Simulation summary

Crystal, Space group, Functional, Remark, Result
ZrIrSb, "F-43m, no. 216", DFT (r2SCAN), -, net moment per formula unit 0.00 μB
Rb2LiCo3F12, C2/m, DFT (r2SCAN), another spin order may be lower, magnetic moment 4.00 μB per formula unit